First-principles data

We ran r2SCAN meta-GGA on Zr2TiNi2 [#71] and found that its plasma energy ħω_p is 3.66 eV, its vF,rms is 2.65 ×10⁵ m/s, its product of electrical resistivity ρ and carrier mean free path λ is 10.3 ×10⁻¹⁶ Ω m², its minimum unscreened plasma frequency is 3.34 eV, its Drude plasma energy (maximum over directions) is 3.82 eV and its resistivity scaling figure of merit ρλ for the best axis is 9.11 ×10⁻¹⁶ Ω m².
When SrPt2Sn2 [#129] is calculated with r2SCAN meta-GGA, the plasma energy ħω_p is 4.76 eV, the vF,rms is 6.97 ×10⁵ m/s, the product of electrical resistivity ρ and carrier mean free path λ is 15.5 ×10⁻¹⁶ Ω m², the minimum unscreened plasma frequency is 3.01 eV, the Drude plasma energy (maximum over directions) is 5.42 eV and the resistivity scaling figure of merit ρλ for the best axis is 11.6 ×10⁻¹⁶ Ω m².
When BiCoSbO6 [#102] is calculated with r2SCAN+U, the plasma energy ħω_p is 0.39 eV, the vF,rms is 1.95 ×10⁵ m/s, the minimum unscreened plasma frequency is 0.38 eV, the Drude plasma energy (maximum over directions) is 0.41 eV and the resistivity scaling figure of merit ρλ for the best axis is 971 ×10⁻¹⁶ Ω m².
We ran r2SCAN meta-GGA on Sr2Pd3CuSb4 [#115] and found that its plasma energy ħω_p is 4.19 eV, its vF,rms is 6.41 ×10⁵ m/s, its product of electrical resistivity ρ and carrier mean free path λ is 18.8 ×10⁻¹⁶ Ω m², its minimum unscreened plasma frequency is 3.44 eV, its Drude plasma energy (maximum over directions) is 4.52 eV and its resistivity scaling figure of merit ρλ for the best axis is 16.2 ×10⁻¹⁶ Ω m².
We ran r2SCAN+rVV10 on BaCa3Pt [#31] and found that its plasma energy ħω_p is 1.74 eV, its vF,rms is 2.78 ×10⁵ m/s, its product of electrical resistivity ρ and carrier mean free path λ is 49.0 ×10⁻¹⁶ Ω m², its minimum unscreened plasma frequency is 1.50 eV, its Drude plasma energy (maximum over directions) is 1.90 eV and its resistivity scaling figure of merit ρλ for the best axis is 41.8 ×10⁻¹⁶ Ω m².
We ran r2SCAN meta-GGA on Au2RhIn [#119] and found that its plasma energy ħω_p is 5.97 eV, its vF,rms is 8.75 ×10⁵ m/s, its product of electrical resistivity ρ and carrier mean free path λ is 12.2 ×10⁻¹⁶ Ω m², its minimum unscreened plasma frequency is 5.01 eV, its Drude plasma energy (maximum over directions) is 7.53 eV and its resistivity scaling figure of merit ρλ for the best axis is 7.69 ×10⁻¹⁶ Ω m².
When ZrNb2Ir [#216] is calculated with r2SCAN meta-GGA, the plasma energy ħω_p is 5.00 eV, the vF,rms is 4.95 ×10⁵ m/s and the product of electrical resistivity ρ and carrier mean free path λ is 11.3 ×10⁻¹⁶ Ω m².
When HfCrGe [#189] is calculated with r2SCAN meta-GGA, the plasma energy ħω_p is 3.09 eV, the vF,rms is 3.57 ×10⁵ m/s, the product of electrical resistivity ρ and carrier mean free path λ is 20.1 ×10⁻¹⁶ Ω m², the minimum unscreened plasma frequency is 1.47 eV, the Drude plasma energy (maximum over directions) is 4.94 eV and the resistivity scaling figure of merit ρλ for the best axis is 8.19 ×10⁻¹⁶ Ω m².
We ran r2SCAN meta-GGA on Y2MnAl3 [#166] and found that its plasma energy ħω_p is 3.64 eV, its vF,rms is 4.42 ×10⁵ m/s, its product of electrical resistivity ρ and carrier mean free path λ is 17.9 ×10⁻¹⁶ Ω m², its minimum unscreened plasma frequency is 3.46 eV, its Drude plasma energy (maximum over directions) is 3.97 eV and its resistivity scaling figure of merit ρλ for the best axis is 14.8 ×10⁻¹⁶ Ω m².
When ScRhPtCu [Pmmm] is calculated with r2SCAN meta-GGA, the plasma energy ħω_p is 4.61 eV, the vF,rms is 4.97 ×10⁵ m/s, the product of electrical resistivity ρ and carrier mean free path λ is 12.1 ×10⁻¹⁶ Ω m², the minimum unscreened plasma frequency is 3.82 eV, the Drude plasma energy (maximum over directions) is 5.04 eV and the resistivity scaling figure of merit ρλ for the best axis is 10.5 ×10⁻¹⁶ Ω m².
We ran r2SCAN+rVV10 on Ta2PdSe4S2 [C2/m] and found that its plasma energy ħω_p is 1.63 eV, its vF,rms is 3.74 ×10⁵ m/s, its product of electrical resistivity ρ and carrier mean free path λ is 81.6 ×10⁻¹⁶ Ω m², its minimum unscreened plasma frequency is 0.36 eV, its Drude plasma energy (maximum over directions) is 2.63 eV and its resistivity scaling figure of merit ρλ for the best axis is 32.7 ×10⁻¹⁶ Ω m².
We ran r2SCAN meta-GGA on Zr2Pd2Ga3 [C2/m] and found that its plasma energy ħω_p is 3.60 eV, its vF,rms is 4.80 ×10⁵ m/s, its product of electrical resistivity ρ and carrier mean free path λ is 19.1 ×10⁻¹⁶ Ω m², its minimum unscreened plasma frequency is 2.92 eV, its Drude plasma energy (maximum over directions) is 4.16 eV and its resistivity scaling figure of merit ρλ for the best axis is 14.5 ×10⁻¹⁶ Ω m².
When Ca3Hg2In [P4/mmm] is calculated with r2SCAN meta-GGA, the plasma energy ħω_p is 5.85 eV, the vF,rms is 8.77 ×10⁵ m/s, the product of electrical resistivity ρ and carrier mean free path λ is 13.2 ×10⁻¹⁶ Ω m², the minimum unscreened plasma frequency is 5.21 eV, the Drude plasma energy (maximum over directions) is 6.15 eV and the resistivity scaling figure of merit ρλ for the best axis is 11.9 ×10⁻¹⁶ Ω m².
When Mg2Ir2Al [#127] is calculated with r2SCAN meta-GGA, the plasma energy ħω_p is 4.04 eV, the vF,rms is 8.24 ×10⁵ m/s, the product of electrical resistivity ρ and carrier mean free path λ is 27.1 ×10⁻¹⁶ Ω m², the minimum unscreened plasma frequency is 2.65 eV, the Drude plasma energy (maximum over directions) is 5.91 eV and the resistivity scaling figure of merit ρλ for the best axis is 13.2 ×10⁻¹⁶ Ω m².
When Sc2NiRh [#225] is calculated with r2SCAN meta-GGA, the plasma energy ħω_p is 5.86 eV, the vF,rms is 5.88 ×10⁵ m/s and the product of electrical resistivity ρ and carrier mean free path λ is 8.83 ×10⁻¹⁶ Ω m².
We ran r2SCAN meta-GGA on LaSc2P3 [#164] and found that its plasma energy ħω_p is 2.00 eV, its vF,rms is 5.76 ×10⁵ m/s, its product of electrical resistivity ρ and carrier mean free path λ is 71.6 ×10⁻¹⁶ Ω m², its minimum unscreened plasma frequency is 1.99 eV, its Drude plasma energy (maximum over directions) is 2.04 eV and its resistivity scaling figure of merit ρλ for the best axis is 69.6 ×10⁻¹⁶ Ω m².
We ran r2SCAN meta-GGA on Mg2ZnAl3 [#166] and found that its plasma energy ħω_p is 8.44 eV, its vF,rms is 10.6 ×10⁵ m/s, its product of electrical resistivity ρ and carrier mean free path λ is 7.79 ×10⁻¹⁶ Ω m², its minimum unscreened plasma frequency is 7.57 eV, its Drude plasma energy (maximum over directions) is 8.84 eV and its resistivity scaling figure of merit ρλ for the best axis is 7.25 ×10⁻¹⁶ Ω m².
We ran r2SCAN meta-GGA on Sc12Ni6Au [Im-3] and found that its plasma energy ħω_p is 1.49 eV, its vF,rms is 1.36 ×10⁵ m/s, its product of electrical resistivity ρ and carrier mean free path λ is 33.3 ×10⁻¹⁶ Ω m² and its transport spin polarization Pt is -45 %.
When TiIn [#62] is calculated with r2SCAN meta-GGA, the plasma energy ħω_p is 2.37 eV, the vF,rms is 2.85 ×10⁵ m/s, the product of electrical resistivity ρ and carrier mean free path λ is 26.7 ×10⁻¹⁶ Ω m², the minimum unscreened plasma frequency is 2.32 eV, the Drude plasma energy (maximum over directions) is 2.40 eV and the resistivity scaling figure of merit ρλ for the best axis is 25.8 ×10⁻¹⁶ Ω m².
When VWRuPt [Pmmm] is calculated with r2SCAN meta-GGA, the plasma energy ħω_p is 6.66 eV, the vF,rms is 5.94 ×10⁵ m/s, the product of electrical resistivity ρ and carrier mean free path λ is 6.98 ×10⁻¹⁶ Ω m², the minimum unscreened plasma frequency is 6.50 eV, the Drude plasma energy (maximum over directions) is 6.83 eV and the resistivity scaling figure of merit ρλ for the best axis is 6.21 ×10⁻¹⁶ Ω m².
We ran r2SCAN meta-GGA on cubic Laves phase ThMg2 and found that its plasma energy ħω_p is 3.68 eV, its vF,rms is 4.07 ×10⁵ m/s and its product of electrical resistivity ρ and carrier mean free path λ is 15.5 ×10⁻¹⁶ Ω m².
We ran r2SCAN meta-GGA on HfFeSi2 [Pnma] and found that its plasma energy ħω_p is 2.01 eV, its vF,rms is 3.35 ×10⁵ m/s, its product of electrical resistivity ρ and carrier mean free path λ is 42.0 ×10⁻¹⁶ Ω m², its minimum unscreened plasma frequency is 0.92 eV, its Drude plasma energy (maximum over directions) is 2.73 eV and its resistivity scaling figure of merit ρλ for the best axis is 24.5 ×10⁻¹⁶ Ω m².
When BaNp6F25 [#166] is calculated with r2SCAN+U, the plasma energy ħω_p is 0.47 eV, the vF,rms is 0.57 ×10⁵ m/s, the product of electrical resistivity ρ and carrier mean free path λ is 142 ×10⁻¹⁶ Ω m², the minimum unscreened plasma frequency is 0.31 eV, the Drude plasma energy (maximum over directions) is 0.68 eV and the resistivity scaling figure of merit ρλ for the best axis is 73.7 ×10⁻¹⁶ Ω m².
We ran r2SCAN meta-GGA on Mn3IrSi [#198] and found that its plasma energy ħω_p is 1.95 eV, its vF,rms is 2.21 ×10⁵ m/s, its product of electrical resistivity ρ and carrier mean free path λ is 31.4 ×10⁻¹⁶ Ω m² and its transport spin polarization Pt is 10 %.